{"compound": "Ta2WTe3S3", "space_group": "Cm", "method": "r2SCAN+D3(BJ)", "average distance d_avg from Te to the 3 nearest atoms [Å]": 2.797, "average distance d_avg from S to the 3 nearest atoms [Å]": 2.458}